First-principles data

a learned potential (on structures that it relaxed and DFT didn't) run on Lu2Sn2O7 in No. 227, ion: O, by: vacancy, directions: 3 finished: MLIP migration energy for three-dimensional vacancy-mediated O diffusion = 0.87 eV